{"formula": "Cu2Se2Te", "sg": "C2/m", "xc": "PBEsol", "volume of the unit cell [Å³]": 196.7, "number of formula units Z": 2}
{"formula": "AlAsIn3P2Sb", "sg": "Pmm2", "xc": "PBE", "volume of the unit cell [Å³]": 222.6, "number of formula units Z": 1}
{"formula": "SnHgS2", "sg": "R3m", "xc": "r2SCAN", "volume of the unit cell (hexagonal axes) [Å³]": 319.3, "number of atoms in the cell": 12}
{"formula": "S2Sc3Si", "sg": "Cmcm", "xc": "r2SCAN", "volume of the unit cell [Å³]": 427.9, "number of formula units Z": 4, "volume per atom [Å³]": 17.83}
{"formula": "Al3MgRh4", "sg": "P4/mmm", "xc": "PBEsol", "volume of the unit cell (Z = 1) [Å³]": 107.1}
{"formula": "IrPdSi2", "sg": "Pmc21", "xc": "PBE", "volume of the unit cell (8 atoms) [Å³]": 118.2}
{"formula": "CdLi2Pb", "sg": "Fm-3m", "xc": "r2SCAN", "volume of the unit cell [Å³]": 314.1, "number of atoms in the cell": 16, "volume per atom [Å³]": 19.63}
{"formula": "SnSi6C2Ge5", "sg": "R3m", "xc": "LDA", "volume of the unit cell (hexagonal axes) [Å³]": 763.5, "number of formula units Z": 3}
{"formula": "Au3KS2", "sg": "P63/mmc", "xc": "HSEsol", "volume of the unit cell [Å³]": 392.3, "number of formula units Z": 2}
{"formula": "NbS5V", "sg": "Pnma", "xc": "PET-OMAD-S (machine-learned potential)", "volume of the unit cell (Z = 4) [Å³]": 843.9}
{"formula": "Ba2MgSeO6", "sg": "Fm-3m", "xc": "PET-OMAD-S (machine-learned potential)", "volume of the unit cell (40 atoms) [Å³]": 500.6, "volume per atom [Å³]": 12.51}
{"formula": "Al2Fe", "sg": "Fmmm", "xc": "r2SCAN", "remark": "doubtful", "volume of the unit cell [Å³]": 367.5, "number of formula units Z": 8, "volume per atom [Å³]": 15.31}